Simulation summary

| Crystal | Symmetry | Functional | Result |
|---|---|---|---|
| BaSr2Ca3Si2Cl4 | C2 | PET-OMat-S (machine-learned potential) | unit cell volume 734.8 Å³; number of atoms in the cell 24; volume per atom 30.61 Å³ |
| hexagonal La2O2S | P-3m1 | vdW-DF-cx | unit cell volume (5 atoms) 96.65 Å³ |
| orthorhombic MnRhSi | Pnma | GGA-PBE | cell volume 165.2 Å³; number of formula units Z 4 |
| hexagonal Ra$_3$GaN$_3$ | P6$_3$/m | r2SCAN+rVV10 | unit cell volume 343.3 Å³; number of atoms in the cell 14; volume per atom 24.52 Å³ |
| monoclinic TiBO$_3$ (titanium borate) | C2/c | r2SCAN+U | volume of the conventional unit cell (20 atoms) 189.8 Å³; volume per atom 9.490 Å³ |
| Pt4Ni3PdSi4 | I-42m | PET-OMat-S (machine-learned potential) | unit cell volume 321.3 Å³; number of formula units Z 2 |
| triclinic C$_6$H$_{12}$Se$_2$ | P$\bar{1}$ | r2SCAN+D3(BJ) | unit cell volume 414.6 Å³; number of formula units Z 2 |
| orthorhombic Ba$_2$RhPt | Amm2 | r²SCAN | cell volume V (Z = 2) 247.9 Å³; volume per atom 30.99 Å³ |
| trigonal RbPuCl$_6$ | P$\bar{3}$1c | r2SCAN+U | volume of the conventional unit cell (16 atoms) 543.4 Å³ |
| orthorhombic NbIrCoNi | Pmmm | SevenNet-l3i5 (machine-learned potential) | unit cell volume 53.41 Å³; number of formula units Z 1 |
| monoclinic Au$_6$In$_2$Sb | C2/m | SevenNet-l3i5 (machine-learned potential) | conventional cell volume 367.4 Å³; number of atoms in the cell 18 |
| In3AlSb4 | P4/mmm | PET-MAD-S 1.6 (machine-learned potential) | volume of the unit cell 215.7 Å³; number of formula units Z 1; volume per atom 26.97 Å³ |
| monoclinic Mo$_2$Ta$_3$NbAl$_2$C$_6$ | Pm | GGA-PBEsol | unit cell volume 160.3 Å³; number of formula units Z 1; volume per atom 11.45 Å³ |
| TiV2Mo | Immm | PET-OMat-S (machine-learned potential) | unit cell volume 118.8 Å³; number of formula units Z 2; volume per atom 14.85 Å³ |
| orthorhombic AlAg | Pmmn | r²SCAN | conventional cell volume 65.41 Å³; number of formula units Z 2; volume per atom 16.35 Å³ |
| Cs2Sn2PSb | P3m1 | MACE-MPA-0 (machine-learned potential) | unit cell volume 226.2 Å³; number of formula units Z 1 |
| CoNi4Si10 | I4/m | PET-OMat-S (machine-learned potential) | unit cell volume 394.2 Å³; number of formula units Z 2 |
| tetragonal Cs$_2$HfBr$_4$ClI | I4mm | HSE | volume of the conventional unit cell (18 atoms) 711.5 Å³; volume per atom 39.53 Å³ |
| tetragonal Gd$_3$HfO | P$\bar{4}$m2 | GGA-PBEsol | cell volume V (Z = 1) 109.4 Å³; volume per atom 21.88 Å³ |
| tetragonal HfFeIr$_2$Co$_2$Ga$_2$ | P$\bar{4}$m2 | MACE-MPA-0 (machine-learned potential) | conventional cell volume (Z = 1) 111.7 Å³ |
| Ge4S2TeSe | Pm | r2SCAN+rVV10 | cell volume 189.2 Å³; number of formula units Z 1 |
| trigonal TlScGeI$_6$ | P312 | r2SCAN+rVV10 | unit cell volume 361.4 Å³; number of atoms in the cell 9 |
| tetragonal BaPdSi$_3$ | I4mm | r2SCAN+SOC | unit cell volume (Z = 2) 199.5 Å³ |
| tetragonal SrTl$_2$Al$_2$ | I4/mmm | r2SCAN+rVV10 | volume of the conventional unit cell 260.9 Å³; number of formula units Z 2; volume per atom 26.09 Å³ |